We ran PET-OMat-S (machine-learned potential) on FeNi₅ intermetallic [P3̄m1] and found that its unit cell volume is 65.44 Å³, its number of atoms in the cell is 6 and its volume per atom is 10.91 Å³. When Pt₇Ni₄ intermetallic [P1̄] is calculated with DFT-PBEsol, the volume of the conventional unit cell is 148.8 Å³ and the number of formula units Z is 1.